{"compound": "rhombohedral Rb₂HfCl₆(0001)", "space_group": "R3̄", "system": "slab thickness = 11.6 Å", "method": "PET-OMat-S (machine-learned potential)", "surface formation energy [J m-2]": 0.04}
{"compound": "tetragonal FeIr₈", "space_group": "I4/mmm", "method": "r2SCAN meta-GGA", "formation energy per atom [eV per atom]": -0.03}
{"compound": "trigonal In₈N₃As₄Bi", "space_group": "P3m1", "method": "DFT-LDA", "electronic density of states near the Fermi level (within about 0.4 eV) [states/eV per atom]": 0.185}
{"compound": "monoclinic Cs₂YUSe₄", "space_group": "P2/m", "method": "HSE06 hybrid DFT", "calculated E_g^dir [eV]": 0.81}